Calculated properties

monoclinic Nb₃Se₅Br₇ in No. 11 was studied in r2SCAN+rVV10, where its net spin moment equals 0.00 μ_B/atom.

Within r2SCAN, cubic manganese antimonide MnSb₂ in No. 205 is found to have a net spin moment of 1.02 μ_B/atom.

cubic magnesium sulfide MgS in No. 216 was studied in HSE06+D3, where its net spin moment equals 0.00 μ_B/atom.

monoclinic Eu₃(BO₃)₂ in No. 15 was studied in r2SCAN, where its net spin moment equals 1.91 μ_B/atom.

tetragonal intermetallic Ti₅FeCo₄ in No. 123 was studied in r2SCAN, where its net spin moment equals 0.36 μ_B/atom.

Within r2SCAN+rVV10, rhombohedral ordered GeTe₀.₅Se₀.₅ in No. 166 is found to have a net spin moment of 0.00 μ_B/atom.

monoclinic copper zirconium oxide Cu₂Zr₂O₅ in No. 14 was studied in r2SCAN, where its net spin moment equals 0.00 μ_B/atom.

BiCu2O4 in I41/a was studied in r2SCAN, where its net spin moment equals 0.00 μ_B/atom.

Within r2SCAN, Ti4MnIr in P4/mmm is found to have a net spin moment of 0.00 μ_B/atom.

tetragonal intermetallic Ti₂Co₄GaAl in No. 123 was studied in SCAN, where its net spin moment equals 0.26 μ_B/atom.

Within r2SCAN, tetragonal lithium cobalt arsenide LiCoAs in No. 129 is found to have a net spin moment of 0.00 μ_B/atom.

trigonal hafnium carbide Hf₂C in No. 164 was studied in r2SCAN, where its net spin moment equals 0.00 μ_B/atom.

Within rev-vdW-DF2, trigonal platinum tungsten selenide PtWSe₄ in No. 149 is found to have a net spin moment of 0.00 μ_B/atom.

trigonal Y₂O₂(O₂) in No. 152 was studied in B3LYP, where its net spin moment equals 0.00 μ_B/atom.

Within r2SCAN, trigonal intermetallic Ir₆Sn₅Bi in No. 157 is found to have a net spin moment of 0.00 μ_B/atom.

Within r2SCAN, ScCu4Zn in F-43m is found to have a net spin moment of 0.00 μ_B/atom.

Within r2SCAN+U, monoclinic Li₃Fe₂(PO₄)₃ is found to have a net spin moment of 0.00 μ_B/atom.

tetragonal bismuth copper oxide Bi₂CuO₄ in No. 139 was studied in r2SCAN+U, where its net spin moment equals 0.00 μ_B/atom.

monoclinic intermetallic MnPtNi₄ in No. 12 was studied in PBEsol, where its net spin moment equals 0.95 μ_B/atom.

Within r2SCAN+U, monoclinic Pb₂MnAlO₂(BO₃)₂ in No. 14 is found to have a net spin moment of 0.29 μ_B/atom.

Within r2SCAN+rVV10, monoclinic NaGeSbO₅ in No. 15 is found to have a net spin moment of 0.00 μ_B/atom.

Within PBEsol, spinel LiRh₂O₄ is found to have a net spin moment of 0.12 μ_B/atom.

Within r2SCAN+U, monoclinic lithium cobalt chromium oxide LiCoCrO₄ in No. 15 is found to have a net spin moment of 0.29 μ_B/atom.

Within r2SCAN+U, monoclinic cesium cerium oxide CsCe₁₂O₂₄ in No. 10 (remark: the magnetic order is undecided) is found to have a net spin moment of 0.03 μ_B/atom.

Within PBEsol, monoclinic chromium nickel sulfide Cr₅NiS₈ in No. 10 is found to have a net spin moment of 0.96 μ_B/atom.

monoclinic manganese vanadium selenide MnVSe₃ in No. 11 (+2.25% biaxial strain in the (001) plane) was studied in LDA, where its net spin moment equals 0.00 μ_B/atom.

orthorhombic intermetallic V₃CrFe₂ in No. 65 was studied in r2SCAN, where its net spin moment equals 0.19 μ_B/atom.

orthorhombic strontium gold uranium sulfide Sr₂AuUS₅ in No. 36 was studied in r2SCAN, where its net spin moment equals 0.15 μ_B/atom.

orthorhombic Li₂SiO₃ in No. 36 was studied in HSE06, where its net spin moment equals 0.00 μ_B/atom.

Y6SnSe4 in Cmcm was studied in r2SCAN+rVV10, where its net spin moment equals 0.08 μ_B/atom.

tetragonal LaCo₂SiAs in No. 107 was studied in PBEsol, where its net spin moment equals 0.25 μ_B/atom.

tetragonal barium hafnium niobium nitride Ba₂HfNbN₄ in No. 99 was studied in r2SCAN, where its net spin moment equals 0.00 μ_B/atom.